La3TeO7 in Cmcm | r2SCAN | ratio of absorption cross-section to particle volume for a small sphere suspended in water at wavelengths of 400 to 700 nm 1.4 μm²/μm³ | ratio of absorption cross-section to particle volume for a small sphere suspended in water at wavelengths of 700 to 1350 nm 2.1 μm²/μm³
MnIr6Ga5 in #71 | r2SCAN | DOS at EF 0.16 per eV per atom
Ca3(BH4)3(BO3) in #36 | r2SCAN | modulus of rigidity 24.5 GPa | elastic modulus (E) 63.1 GPa | Poisson's ratio ν 0.29 | density 1.77 g cm⁻³ | bulk modulus (K) 49.8 GPa | Ranganathan–Ostoja-Starzewski anisotropy index 0.08
YbPd2 in #227 | v2-sregTM (remark: 4f levels left out) | calculated Eg 0.00 eV
K3Ta3O6(BO3)2 in #189, at a temperature of 300 K | r2SCAN | intragranular κ_lat along the a axis (grain size 100 nm) 1.2 W/m-K | lattice thermal conductivity along the b axis within a single 100 nm grain 1.2 W/m-K | lattice thermal conductivity κL of an individual 100 nm crystallite along the c axis 3.9 W/m-K
AgNpSbS4 in Imma | r2SCAN+rVV10 | absolute local spin moment on Np including SOC 2.79 Bohr magnetons
CaNiCu2 in #166 | r2SCAN | interband part of Im ε(ω) at a photon energy of 0.5 eV 86 | interband part of Im ε(ω) at a photon energy of 0.75 eV 48 | interband part of Im ε(ω) at a photon energy of 1 eV 34 | interband part of Im ε(ω) at a photon energy of 1.25 eV 24 | interband part of Im ε(ω) at a photon energy of 1.5 eV 19 | interband part of Im ε(ω) at a photon energy of 2 eV 16
BaHgS2 in #26 | r2SCAN+rVV10 and r2SCAN (remark: signs depend on the cell's orientation) | piezoelectric coefficient e15 0.43 C/m2 | piezoelectric coefficient e24 0.06 C/m2 | piezoelectric coefficient e31 0.40 C/m2 | piezoelectric coefficient e32 0.00 C/m2 | piezoelectric coefficient e33 0.17 C/m2